First-principles data

Q: What does r2SCAN give for In2GaF6 [C2/m]?
A: The calculated electronic band gap is 0.00 eV.